Calculated properties

rutile MoO2 (P42/mnm); r²SCAN+U; resistivity times mean free path along worst axis: 70.4 ×10⁻¹⁶ Ω m²; spin polarisation of current: 100 %
Li2CdSn (F-43m); DFT-r2SCAN; sunlight absorbed by an opaque piece: 45 %; daylight through a 10 nm film: 16 %; mean interband ε2 from 800 to 2500 nm: 15
TlPuCl6 (R-3); r²SCAN+rVV10; hole mass (in the ab plane): 4.7 m_e; hole mass (along c): 6.4 m_e
rhombohedral Mg4Cd4O(O2)F12 (R3m); DFT-HSE06; calculated band gap: 3.73 eV
tetragonal Zr3Pd4P4 (I-42m); PBEsol+DMFT; largest lasting moment of a d shell in the paramagnet: 0.016 μB; largest instantaneous moment of a d shell: 0.756 μB; mass enhancement of the quasiparticles: 1.012
CaCuScTe2Se (Cmcm); HSE06 with spin–orbit coupling; undoped Seebeck coefficient (600 K): 59 μV/K; undoped Seebeck coefficient (900 K): 38 μV/K
Ba2CdZnAs2F2 (P-4m2); DFT-r2SCAN; field gradient Vzz (Zn): -0.66 ×10²¹ V/m²; field gradient's asymmetry (Zn): 0.00; quadrupole coupling size (Zn): 1.94 MHz; highest NQR line (Zn): 0.583 MHz; field gradient Vzz (As): -2.18 ×10²¹ V/m²; field gradient's asymmetry (As): 0.89
tetragonal Ti3Co2Au (P4/mmm); DFT-r2SCAN; sizes of spin moments (with spin-orbit coupling, Co): 1.36 μB; net spin moment (with spin-orbit coupling): 2.56 μB per formula unit
orthorhombic CsH2I (Pmmn), under biaxial strain of +2.4% in the (001) plane; DFT (LDA); energy relative to the unstrained cell: 2.526 meV/atom; mean in-plane stress, positive in tension: 0.575 GPa
tetragonal TaMoRu3Co3 (P-4m2); DFT-r2SCAN; lattice constant a: 3.741 Å; lattice constant c: 7.410 Å; density: 12.12 g/cm³; mean distance to the nearest neighbour: 2.630 Å; shortest distance from Ta to its first shell of neighbours: 2.627 Å; longest distance from Ta to its first shell of neighbours: 2.645 Å
hexagonal Zr2N2Se (P63/mmc), F incorporated on the Se sublattice; DFT-HSE06; transition level above valence band (+1/0): 1.14 eV; transition level below conduction band (+1/0): 0.01 eV
ScHf3Ga12 (P4mm); DFT-r2SCAN; states at the Fermi level: 0.21 per eV per atom
tetragonal NaAgTlGaPo4 (I-4); HSE06+D3; calculated band gap: 0.09 eV
tetragonal Ba2MgCd4Al3 (P-4m2); DFT-PBEsol; calculated band gap: 0.00 eV
Na4HgP2 (R-3m), +0.75% uniaxial strain along [0001]; DFT (LDA); hole mass (harmonic mean over directions): 0.652 m_e
amorphous WO3, electrons trapped by the film itself; DFT-HSE06 (remark: this method missed its lab check; a learned potential made the glass); standard deviation over sites of the vertical level above valence band (charge -1 to 0): 0.22 eV; standard deviation over sites of the vertical level above valence band (charge -2 to -1): 0.22 eV
rhombohedral Tl4Sc3USe8 (R-3m); r²SCAN+rVV10; hole mass (in the ab plane): 2.0 m_e; hole mass (along c): 22 m_e
monoclinic CaMnAlF7 (011) surface (P2/m); r²SCAN+U (remark: may be polar); surface energy: 0.66 J/m²
rhombohedral TiW2Mo4Al (R-3m), neutral W-on-Ti antisite defect, cell size N_atoms = 32; DFT-PBEsol; density of states within about 0.4 eV of the Fermi level: 0.755 states/eV per atom
rhombohedral BiAlO3 (11-20)/tetragonal Ga2AsP (112) [zincblende (110)] junction; r²SCAN+rVV10; shortest distance across: 1.89 Å
Tl3NpSb3S8 (R-3m); r²SCAN+rVV10; electron density of states mass: 0.20 m_e; effective density of conduction states at 300 K: 2.2e+18 per cm³; distance to the next conduction band of its spin: 0.41 eV; hole mass: 0.42 m_e; hole density of states mass: 0.53 m_e; effective density of valence states at 300 K: 9.6e+18 per cm³
Rb2NaTlF6 (C2/m); DFT-r2SCAN; field gradient Vzz (Rb): -0.47 ×10²¹ V/m²; field gradient's asymmetry (Rb): 0.41; quadrupole coupling size (Rb): 1.50 MHz; highest NQR line (Rb): 0.773 MHz; field gradient Vzz (Na): 0.05 ×10²¹ V/m²; field gradient's asymmetry (Na): 0.30
CsLaS2 (R-3m), at 300 K; r²SCAN+rVV10; lattice thermal conductivity: 3.2 W/(m K); isotopically pure lattice thermal conductivity: 3.2 W/(m K); lattice thermal conductivity in 100 nm grains: 2.3 W/(m K); lattice thermal diffusivity: 2.6 mm²/s; isochoric heat capacity: 1.23 MJ/(m³ K); heat capacity weighted anharmonic linewidth percent of frequency: 1.7
orthorhombic BaMoON2 (C2221); DFT-r2SCAN; electron density of states mass: 1.4 m_e; effective density of conduction states at 300 K: 4.2e+19 per cm³; distance to the next conduction band: 0.00 eV; hole mass: 2.0 m_e; hole density of states mass: 1.7 m_e; effective density of valence states at 300 K: 5.4e+19 per cm³